orthorhombic MnFe6Al5 (space group Cmmm); DFT (r2SCAN) (remark: has imaginary modes); most imaginary phonon frequency -37 cm^-1; upper limit of the phonon spectrum 393 cm^-1
tetragonal Mo2Ga5 (space group P4/mbm); DFT (r2SCAN); reflectance at 450 nm 51 %; reflectance at 550 nm 51 %; reflectance at 633 nm 56 %; reflectance at 650 nm 56 %
rhombohedral Sr2Cu2Al (space group R-3m), -2.4% biaxial strain in the (0001) plane; OFR2; calculated electronic band gap 0.00 eV
hexagonal AgCuCr2O4 (space group P-6m2); r2SCAN+U; modulus of rigidity 51.7 GPa; E 140 GPa; Poisson's ratio 0.36; volumetric mass density 6.16 g/cc; bulk modulus B 157 GPa; elastic anisotropy (universal index) 3.8
monoclinic CuAuS4 (space group P2/c); hybrid DFT (HSE06); calculated electronic band gap 0.67 eV
tetragonal YAg4Zn2 (space group I4/mmm); DFT (r2SCAN); ρλ figure of merit along the worst transport axis 13.3 ×10⁻¹⁶ Ω m²
triclinic Lu2CuGe4O12 (space group P-1); r2SCAN+U; germanium 4s occupation number per atom 0.5; Ge 4s-band center vs. VBM (occupied states) -7.42 eV; germanium 4p occupation number per atom 1.0; Ge 4p-band center vs. VBM (occupied states) -4.30 eV; oxygen 2p occupation number per atom 5.0; O 2p-band center vs. VBM (occupied states) -2.56 eV
monoclinic Ba3Ca2Si2N6 (space group C2/c), calcium vacancy (V_Ca), in the growth that favours it most; r2SCAN with HSE06 band edges; formation energy with the Fermi level at midgap 2.80 eV
tetragonal LaScIr (space group P4/nmm); DFT-PBEsol; wavenumber of the lowest-lying optical phonon at the Brillouin zone centre (negative if imaginary) 38.56 cm^-1
monoclinic Ca2Pd3Ge2 (space group C2/m); DFT (r2SCAN); partial DOS of Ca 3d states at EF per eV and Ca atom 0.17; partial DOS of Pd 4d states at EF per eV and Pd atom 0.16; partial DOS of Ge 4s states at EF per eV and Ge atom 0.020; partial DOS of Ge 4p states at EF per eV and Ge atom 0.38
RbMnPuO6 (space group P312); r2SCAN+U; distance to the convex hull 126 meV per atom; volumetric mass density 5.37 g/cc
monoclinic BiAsTe (space group C2/m), at 1 GPa; r2SCAN+D3(BJ); a-axis length 5.983 Å; unit cell dimension b 5.891 Å; cell length c 10.43 Å; volumetric mass density 7.434 g/cc; mean distance to the closest neighbouring atom 2.730 Å; ⟨dNN⟩ (Te site, 4-fold coordination) 3.077 Å
MnNi15Al4 (space group P4/mmm); DFT (r2SCAN); ρλ figure of merit along the worst transport axis 22.2 ×10⁻¹⁶ Ω m²; spin polarization of the current 10 %
Hf2Zr4Ni5Ru (space group I4mm); DFT (r2SCAN); volume 16.3 Å^3/atom
orthorhombic C2H6Br5SeTa (space group Cmc2_1); rVV10; calculated lowest direct band-gap energy E_dir 1.843 eV
monoclinic La2Au (space group C2/m); DFT (r2SCAN); ratio of absorption cross-section to particle volume for a small sphere suspended in water at wavelengths of 400 to 700 nm 23 μm²/μm³; ratio of absorption cross-section to particle volume for a small sphere suspended in water at wavelengths of 700 to 1350 nm 3.9 μm²/μm³
tetragonal NbIr5Ga4 (space group P4/mmm), (110) slab, 8.3 Å film; hybrid DFT (HSE06) (remark: doubtful: it includes the strain energy of another functional's geometry); γ_surf 2.08 J/m2
LiMnAs (space group P4/nmm), (101) surface; DFT (r2SCAN); γ_surf 0.60 J/m2
orthorhombic Ir4ZnAl3 (space group Pmmm); DFT (r2SCAN); L* (CIELAB colour) 73; CIELAB a* 1; b* 3; chroma C* 3
rhombohedral GeHgSe2 (space group R3m); rVV10; volume 28.5 Å^3/atom
orthorhombic Ru2Ag3As5 (space group Cmc2_1); r2SCAN+rVV10; volumetric mass density 8.67 g/cc; energy relative to competing phases 54 meV per atom; cohesive energy Ec 4.05 eV atom⁻¹; Fermi-level density of states 0.15 per eV per atom
monoclinic Mg2MnSc3S8 (space group C2/m); DFT (r2SCAN); electron mass in a direction 13° away from the perpendicular to the b–c plane 0.34 m₀; me* at 13° from c 1.4 m₀; effective electron mass in the b direction 2.7 m₀
LaPdBeN (space group P4/nmm); DFT (r2SCAN); ρλ figure of merit along the worst transport axis 21.0 ×10⁻¹⁶ Ω m²
monoclinic PdAu3Ga2 (space group C2/m); DFT (r2SCAN); electronic density of states N(EF) with SO coupling 0.27 per eV per atom
tetragonal Ag2MgGeS4 (space group I-4); DFT (r2SCAN); K0 60 GPa
orthorhombic CaRhIn (space group Pnma); DFT (r2SCAN); reflectance at 450 nm 55 %; reflectance at 550 nm 59 %; reflectance at 633 nm 62 %; reflectance at 650 nm 63 %
tetragonal AgIn3Sb2Te2 (space group P-4m2); GW (G0W0 from HSE06); calculated electronic band gap 0.53 eV
rhombohedral Li3In2 (space group R-3m); DFT (r2SCAN); indium 5s occupation number per atom 1.2; occupied In 5s band center relative to the Fermi level -5.66 eV; indium 5p occupation number per atom 2.7; occupied In 5p band center relative to the Fermi level -2.23 eV
Ca2Si3 (space group Cmcm); DFT (r2SCAN); ρλ figure of merit along the worst transport axis 65.7 ×10⁻¹⁶ Ω m²
orthorhombic Ca2LaCu2Zn2Si4 (space group Immm); DFT (r2SCAN); Cu–Si nearest-neighbor distance 2.31 Å; Zn–Si nearest-neighbor distance 2.54 Å; Ca–Si nearest-neighbor distance 3.13 Å; La–Cu nearest-neighbor distance 3.14 Å
MnCoGa2 (space group P4/mmm); DFT (r2SCAN); manganese electric field gradient (Vzz) 4.31 ×10²¹ V/m²; EFG asymmetry (Mn) 0.00; size of the Mn NMR quadrupolar coupling CQ 34.4 MHz; frequency of the uppermost Mn NQR line 10.3 MHz; cobalt electric field gradient (Vzz) 8.00 ×10²¹ V/m²; EFG asymmetry (Co) 0.00
orthorhombic TaVO5 (space group Pnma), (101) slab, outermost layer a half layer of O, subsurface Ta; DFT (r2SCAN); filled surface-state position with respect to the VB maximum 0.52 eV; direction-averaged surface stress (tensile positive) -0.6 N/m